Simulation summary

r2SCAN predicts that V3PtO (Pm-3m) has a total magnetic moment per atom of 0.00 Bohr magnetons per atom. r2SCAN gives tungsten trioxide (#161) a theoretical minimum direct band gap of 2.63 eV. Experimentally, WO3 (P21/c) has a smallest direct gap of 3.5 eV (direct optical gap, photoelectrochemical). r2SCAN+rVV10 gives TlCuRe2O8 (P-3m1) a volume of 17.0 A^3/atom. r2SCAN+U predicts that LiTiO2 (Fddd) has a mass per unit volume of 3.95 g/cc and an energy relative to the most stable decomposition products of 7 meV atom⁻¹. Experiment gives LiTiO2 (Fm-3m) a density of 3.8 g/cm³ (powder, cubic, disordered Li and Ti).